Ag2CoSnS4 (I-42m), +1.6% biaxial strain in the (100) plane
functional: HSE06
lattice constant c: 12.35 Å
density: 4.665 g/cm³
mean distance to the nearest neighbour: 2.416 Å
shortest distance from S to its first shell of neighbours: 2.352 Å
longest distance from S to its first shell of neighbours: 2.579 Å
strain normal to the (100) plane: -2.339 %

Ta2VC2 (C2/m)
functional: r²SCAN
states at Fermi level with spin-orbit coupling: 0.39 per eV per atom
cohesive energy with spin-orbit coupling: 7.62 eV/atom

monoclinic Al7BN8 (Cm, #8), interstitial phosphorus
functional: r2SCAN with HSE06 band edges
unpaired electrons (charge -3): 0.00

orthorhombic NiBa2Ge2 (Pbcm, #57)
functional: r²SCAN
calculated band gap: 0.0 eV

triclinic Sn3AlInN4 (P1, #1)
functional: r2SCAN+rVV10
density: 6.51 g/cm³
energy above competing phases: 72 meV/atom
cohesive energy: 4.34 eV/atom
states at Fermi level: 0.12 per eV per atom

orthorhombic NiFe6Ge6 (Immm, #71)
functional: r²SCAN
largest spin moment within a sphere: 2.41 μB
best other order less best altermagnet: -97 meV per magnetic atom

monoclinic ZrY2Rb2S6 (C2/m, #12)
functional: r2SCAN+rVV10
energy above hull: 0.0 meV/atom
cohesive energy: 5.25 eV/atom
density: 3.41 g/cm³

tetragonal Rh2KP2 (I4/mmm, #139)
functional: r²SCAN
wavelength (dip in reflectance): 740 nm
reflectance (dip in reflectance): 30 %

tetragonal IrRu4V5 (P4/mmm, #123)
functional: r²SCAN
calculated band gap with spin-orbit coupling: 0.00 eV

monoclinic Ag3Cu2NaCl6 (C2, #5)
functional: PET-OMat-S (machine-learned potential)
shear modulus (Hill average): 4.73 GPa
Young's modulus (Hill average): 13.52 GPa
highest zone-centre vibration of the computed cell: 224.2 cm⁻¹
Poisson's ratio (Hill average): 0.429
longitudinal speed of sound in a polycrystal: 3.173 km/s
transverse speed of sound in a polycrystal: 1.116 km/s

MnFe8 (R-3), (11-23) surface
functional: r²SCAN
surface energy: 2.4 J/m²

monoclinic Ti2O3 (Cm, #8)
functional: r2SCAN+U shifted to the HSE06 gap
calculated onset above band gap: 0.24 eV
onset of direct absorption at 10 per μm: 2.91 eV
direct absorption at 589 nm: 1.7 per μm
efficiency of an ideal solar cell 0.5 μm thick by direct absorption: 21.2 %